Calculated properties

CN5S5O3F [P-1] | r2SCAN+rVV10 | principal component of the electric field gradient at the carbon site: -2.48 ×10²¹ V/m² | (Vxx − Vyy)/Vzz at the C site: 0.85 | principal component of the electric field gradient at the fluorine site: 23.2 ×10²¹ V/m² | (Vxx − Vyy)/Vzz at the F site: 0.07
Sr5Mn2N6 [C2/c] | r2SCAN | principal component of the electric field gradient at the manganese site: -4.93 ×10²¹ V/m² | (Vxx − Vyy)/Vzz at the Mn site: 0.45 | magnitude of CQ(Mn): 39.4 MHz | highest Mn NQR frequency: 11.4 MHz
AgNiPtO4 [Imma] | r2SCAN+U | principal component of the electric field gradient at the silver site: 2.72 ×10²¹ V/m² | (Vxx − Vyy)/Vzz at the Ag site: 0.81 | principal component of the electric field gradient at the nickel site: 1.76 ×10²¹ V/m² | (Vxx − Vyy)/Vzz at the Ni site: 0.88 | magnitude of CQ(Ni): 6.91 MHz | highest Ni NQR frequency: 3.87 MHz
Ba3PdZn3 [C2/m] | r2SCAN | principal component of the electric field gradient at the palladium site: -6.34 ×10²¹ V/m² | (Vxx − Vyy)/Vzz at the Pd site: 0.84 | magnitude of CQ(Pd): 101 MHz | highest Pd NQR frequency: 27.5 MHz
Pd4Au3Al2 [C2/m] | r2SCAN | principal component of the electric field gradient at the aluminum site: 2.34 ×10²¹ V/m² | (Vxx − Vyy)/Vzz at the Al site: 0.24 | magnitude of CQ(Al): 8.30 MHz | highest Al NQR frequency: 2.46 MHz
PbCuPdF6 [C2] | r2SCAN+U | principal component of the electric field gradient at the lead site: 16.6 ×10²¹ V/m² | (Vxx − Vyy)/Vzz at the Pb site: 0.04 | principal component of the electric field gradient at the copper site: -23.4 ×10²¹ V/m² | (Vxx − Vyy)/Vzz at the Cu site: 0.03 | magnitude of CQ(Cu): 124 MHz | highest Cu NQR frequency: 62.3 MHz
Ni4IrPd [P4/mmm] | r2SCAN | principal component of the electric field gradient at the palladium site: 2.21 ×10²¹ V/m² | (Vxx − Vyy)/Vzz at the Pd site: 0.00 | magnitude of CQ(Pd): 35.3 MHz | highest Pd NQR frequency: 10.6 MHz
LaSc2Mg [Immm] | r2SCAN | principal component of the electric field gradient at the lanthanum site: -10.7 ×10²¹ V/m² | (Vxx − Vyy)/Vzz at the La site: 0.71 | magnitude of CQ(La): 53.5 MHz | highest La NQR frequency: 10.8 MHz | principal component of the electric field gradient at the scandium site: 1.45 ×10²¹ V/m² | (Vxx − Vyy)/Vzz at the Sc site: 0.11
C5H7Br2ClN2O [P21/c] | r2SCAN+rVV10 | principal component of the electric field gradient at the oxygen site: -13.4 ×10²¹ V/m² | (Vxx − Vyy)/Vzz at the O site: 0.85 | magnitude of CQ(O): 8.27 MHz | highest O NQR frequency: 2.24 MHz | principal component of the electric field gradient at the chlorine site: 1.55 ×10²¹ V/m² | (Vxx − Vyy)/Vzz at the Cl site: 0.76
Rb2AlH2F3 [Cmmm] | r2SCAN | principal component of the electric field gradient at the rubidium site: 5.51 ×10²¹ V/m² | (Vxx − Vyy)/Vzz at the Rb site: 0.55 | magnitude of CQ(Rb): 17.8 MHz | highest Rb NQR frequency: 9.34 MHz | principal component of the electric field gradient at the aluminum site: -4.21 ×10²¹ V/m² | (Vxx − Vyy)/Vzz at the Al site: 0.92
V3SnC [Cmcm] | r2SCAN | principal component of the electric field gradient at the tin site: 18.1 ×10²¹ V/m² | (Vxx − Vyy)/Vzz at the Sn site: 0.33 | principal component of the electric field gradient at the carbon site: 0.16 ×10²¹ V/m² | (Vxx − Vyy)/Vzz at the C site: 0.55
Ba5IrAg [C2/c] | r2SCAN | principal component of the electric field gradient at the silver site: 2.39 ×10²¹ V/m² | (Vxx − Vyy)/Vzz at the Ag site: 0.86
MgCo3Ga2 [P4/mmm] | r2SCAN | principal component of the electric field gradient at the magnesium site: 0.36 ×10²¹ V/m² | (Vxx − Vyy)/Vzz at the Mg site: 0.70 | magnitude of CQ(Mg): 1.76 MHz | highest Mg NQR frequency: 0.488 MHz | principal component of the electric field gradient at the gallium site: 0.97 ×10²¹ V/m² | (Vxx − Vyy)/Vzz at the Ga site: 0.15
LiVF3 [R3c] | r2SCAN+U | principal component of the electric field gradient at the lithium site: 0.087 ×10²¹ V/m² | (Vxx − Vyy)/Vzz at the Li site: 0.00 | magnitude of CQ(Li): 0.084 MHz | highest Li NQR frequency: 0.042 MHz | principal component of the electric field gradient at the vanadium site: 0.07 ×10²¹ V/m² | (Vxx − Vyy)/Vzz at the V site: 0.00
In6AsO12 [R-3] | r2SCAN | principal component of the electric field gradient at the indium site: -16.2 ×10²¹ V/m² | (Vxx − Vyy)/Vzz at the In site: 0.29 | magnitude of CQ(In): 302 MHz | highest In NQR frequency: 49.9 MHz | principal component of the electric field gradient at the arsenic site: 0.74 ×10²¹ V/m² | (Vxx − Vyy)/Vzz at the As site: 0.00
SrRhZn3 [C2/m] | r2SCAN | principal component of the electric field gradient at the strontium site: -7.95 ×10²¹ V/m² | (Vxx − Vyy)/Vzz at the Sr site: 0.55 | magnitude of CQ(Sr): 58.6 MHz | highest Sr NQR frequency: 9.53 MHz | principal component of the electric field gradient at the rhodium site: 7.07 ×10²¹ V/m² | (Vxx − Vyy)/Vzz at the Rh site: 0.31
PbRh2(SeO3)4 [P1] | r2SCAN | principal component of the electric field gradient at the lead site: 15.8 ×10²¹ V/m² | (Vxx − Vyy)/Vzz at the Pb site: 0.26
Tl2CaCdF6 [P4/mmm] | r2SCAN | principal component of the electric field gradient at the thallium site: -0.108 ×10²¹ V/m² | (Vxx − Vyy)/Vzz at the Tl site: 0.00 | principal component of the electric field gradient at the calcium site: 0.76 ×10²¹ V/m² | (Vxx − Vyy)/Vzz at the Ca site: 0.00 | magnitude of CQ(Ca): 0.746 MHz | highest Ca NQR frequency: 0.160 MHz
ZrZnGaAl [Pmmm] | r2SCAN | principal component of the electric field gradient at the aluminum site: 2.90 ×10²¹ V/m² | (Vxx − Vyy)/Vzz at the Al site: 0.33 | magnitude of CQ(Al): 10.3 MHz | highest Al NQR frequency: 3.02 MHz
MnAu6 [P4/mmm] | r2SCAN | principal component of the electric field gradient at the manganese site: -0.85 ×10²¹ V/m² | (Vxx − Vyy)/Vzz at the Mn site: 0.01 | magnitude of CQ(Mn): 6.75 MHz | highest Mn NQR frequency: 2.02 MHz
GaAl3P4 [P-43m] | r2SCAN | principal component of the electric field gradient at the gallium site: 0.00 ×10²¹ V/m² | principal component of the electric field gradient at the aluminum site: 0.00 ×10²¹ V/m² | principal component of the electric field gradient at the phosphorus site: 2.24 ×10²¹ V/m² | (Vxx − Vyy)/Vzz at the P site: 0.00
clinopyroxene CaFeGe2O6 | r2SCAN+U | principal component of the electric field gradient at the calcium site: -2.68 ×10²¹ V/m² | (Vxx − Vyy)/Vzz at the Ca site: 0.93 | magnitude of CQ(Ca): 2.65 MHz | highest Ca NQR frequency: 0.514 MHz | principal component of the electric field gradient at the iron site: 19.9 ×10²¹ V/m² | (Vxx − Vyy)/Vzz at the Fe site: 0.16
YIrP [P213] | r2SCAN | principal component of the electric field gradient at the yttrium site: 2.98 ×10²¹ V/m² | (Vxx − Vyy)/Vzz at the Y site: 0.00 | (Vxx − Vyy)/Vzz at the P site: 0.00
YAg2Sn [Pmmn] | r2SCAN | principal component of the electric field gradient at the yttrium site: 2.60 ×10²¹ V/m² | (Vxx − Vyy)/Vzz at the Y site: 0.98 | principal component of the electric field gradient at the silver site: 4.90 ×10²¹ V/m² | (Vxx − Vyy)/Vzz at the Ag site: 0.23 | principal component of the electric field gradient at the tin site: -10.9 ×10²¹ V/m² | (Vxx − Vyy)/Vzz at the Sn site: 0.48
Ti2MoGa3 [Cmmm] | r2SCAN | principal component of the electric field gradient at the titanium site: -1.56 ×10²¹ V/m² | (Vxx − Vyy)/Vzz at the Ti site: 0.88 | magnitude of CQ(Ti): 9.30 MHz | highest Ti NQR frequency: 1.83 MHz | principal component of the electric field gradient at the molybdenum site: -6.54 ×10²¹ V/m² | (Vxx − Vyy)/Vzz at the Mo site: 0.32
RbLiNbCl6 [P-31c] | r2SCAN+rVV10 | principal component of the electric field gradient at the rubidium site: -2.41 ×10²¹ V/m² | (Vxx − Vyy)/Vzz at the Rb site: 0.00 | magnitude of CQ(Rb): 7.79 MHz | highest Rb NQR frequency: 3.89 MHz | principal component of the electric field gradient at the lithium site: 0.00 ×10²¹ V/m² | principal component of the electric field gradient at the niobium site: -16.4 ×10²¹ V/m²
Mo2Fe5SiB2 [P4/mbm] | r2SCAN | principal component of the electric field gradient at the boron site: 0.07 ×10²¹ V/m² | (Vxx − Vyy)/Vzz at the B site: 0.15 | magnitude of CQ(B): 0.068 MHz | highest B NQR frequency: 0.034 MHz
Hf3Rh2IrGa3 [P-62m] | r2SCAN | principal component of the electric field gradient at the gallium site: 6.19 ×10²¹ V/m² | (Vxx − Vyy)/Vzz at the Ga site: 0.08 | magnitude of CQ(Ga): 25.6 MHz | highest Ga NQR frequency: 12.8 MHz
RbBa2PuO6 [P21/c] | r2SCAN+U | principal component of the electric field gradient at the rubidium site: -4.70 ×10²¹ V/m² | (Vxx − Vyy)/Vzz at the Rb site: 0.33 | magnitude of CQ(Rb): 15.2 MHz | highest Rb NQR frequency: 7.71 MHz | principal component of the electric field gradient at the barium site: 10.2 ×10²¹ V/m² | (Vxx − Vyy)/Vzz at the Ba site: 0.87
SrCuAs [P63/mmc] | r2SCAN | principal component of the electric field gradient at the strontium site: -1.87 ×10²¹ V/m² | (Vxx − Vyy)/Vzz at the Sr site: 0.00 | magnitude of CQ(Sr): 13.8 MHz | highest Sr NQR frequency: 2.30 MHz | principal component of the electric field gradient at the copper site: 10.8 ×10²¹ V/m² | (Vxx − Vyy)/Vzz at the Cu site: 0.00
ZrZnGa [Pnma] | r2SCAN | principal component of the electric field gradient at the zirconium site: -8.09 ×10²¹ V/m² | (Vxx − Vyy)/Vzz at the Zr site: 0.03 | magnitude of CQ(Zr): 34.4 MHz | highest Zr NQR frequency: 10.3 MHz | principal component of the electric field gradient at the zinc site: 3.06 ×10²¹ V/m² | (Vxx − Vyy)/Vzz at the Zn site: 0.06
(NH4)2CO3·H2O [Pnma] | r2SCAN+rVV10 | principal component of the electric field gradient at the carbon site: 3.07 ×10²¹ V/m² | (Vxx − Vyy)/Vzz at the C site: 0.04